Simulation summary

crystal  symmetry  theory  result
BaSrCa2Au  P4/mmm  r²SCAN  unit-cell volume (5 atoms) 223.0 Å³
tetragonal CuBe2GaTe4  I-4  r²SCAN  unit cell volume 397.4 Å³; number of atoms in the cell 16
rhombohedral Li2AgBiCl6  R3  r²SCAN  cell volume V (hexagonal axes) 696.3 Å³; number of atoms in the cell 30
tetragonal Pt4Ni3PdAu4In4  I4mm  r²SCAN  volume of the unit cell (32 atoms) 511.7 Å³
antifluorite K2O  Fm-3m  SCAN  unit cell volume 254.0 Å³; number of formula units Z 4
LiCd2GaTe4  I-42m  GGA-PBEsol  volume of the unit cell 506.5 Å³; number of formula units Z 2
hexagonal Hf3Se2  P63/mmc  r2SCAN+D4  volume of the unit cell 201.3 Å³; number of atoms in the cell 10
Y2ThRu6  R-3m  r²SCAN  volume of the conventional unit cell (hexagonal axes) 970.9 Å³; number of formula units Z 6; volume per atom 17.98 Å³
tetragonal RuPdNi2Si8  P4/mmm  PET-OMat-S (machine-learned potential)  cell volume V 173.0 Å³; number of formula units Z 1
monoclinic In2Al2P3Sb  Cm  r²SCAN  volume of the conventional unit cell 400.1 Å³; number of formula units Z 2; volume per atom 25.01 Å³
Zr3SSe3Te2  P3m1  DFT-LDA  unit cell volume (Z = 1) 221.3 Å³
monoclinic MnTiI5  C2/m  r2SCAN+U+rVV10  unit cell volume 993.2 Å³; number of formula units Z 4
trigonal HgCd7S6Te2  P3m1  MACE-MPA-0+D3(BJ) (machine-learned potential)  unit-cell volume (16 atoms) 442.4 Å³; volume per atom 27.65 Å³
tetragonal YCuAs2  P4/nmm  SevenNet-0 (machine-learned potential)  volume of the conventional unit cell 151.9 Å³; number of atoms in the cell 8
tetragonal TiPtAuLi  I-4m2  HSE  unit-cell volume 120.3 Å³; number of atoms in the cell 8; volume per atom 15.04 Å³
trigonal ZrSi7C8  P3m1  PET-OMat-S (machine-learned potential)  cell volume (Z = 1) 179.3 Å³
orthorhombic BaZnCdGa2  Imm2  GGA-PBEsol  unit cell volume 227.4 Å³; number of atoms in the cell 10
rhombohedral CoIr2Al4  R-3m  r²SCAN  unit cell volume (hexagonal axes, Z = 3) 302.0 Å³
B-type AlP3O9  P21/c  r2SCAN+rVV10  unit cell volume 723.3 Å³; number of atoms in the cell 52
rhombohedral Ti3NbCu2Al6  R3m  HSE  unit cell volume (hexagonal axes, 36 atoms) 542.4 Å³
tetragonal LaTi2Zn  P4/mmm  GGA-PBEsol  unit cell volume (Z = 1) 77.01 Å³; volume per atom 19.25 Å³
Ti2RuAgAl2  P-6m2  PET-OMAD-S (machine-learned potential)  unit cell volume 91.34 Å³; number of formula units Z 1; volume per atom 15.22 Å³
tetragonal LaPdAs  I41md  r²SCAN  unit cell volume (12 atoms) 273.2 Å³
monoclinic Y4Sn3Ge  Cm  MACE-MPA-0 (machine-learned potential)  conventional cell volume (16 atoms) 425.0 Å³
cubic La2NiTiO6  Fm-3m  DFT-LDA  volume of the unit cell (40 atoms) 452.1 Å³; volume per atom 11.30 Å³
orthorhombic GaIr3Se5  Pmn21  r2SCAN+rVV10  volume of the unit cell (18 atoms) 334.6 Å³
orthorhombic TaWMo2N4  Pmm2  PET-MAD-S 1.6 (machine-learned potential)  unit cell volume 164.4 Å³; number of formula units Z 2
alpha-Ta2C  P-3m1  DFT-LDA  conventional cell volume (3 atoms) 40.05 Å³
monoclinic CsMnCl4  C2/m  r2SCAN+U+rVV10  volume of the conventional unit cell (Z = 4) 710.9 Å³
AlPO2S2  P1  WC  volume of the unit cell (6 atoms) 110.6 Å³; volume per atom 18.43 Å³
orthorhombic KClO4  -  r²SCAN  volume of the conventional unit cell (24 atoms) 358.1 Å³
tetragonal SrAl4  I4/mmm  r²SCAN  unit cell volume 221.8 Å³; number of atoms in the cell 10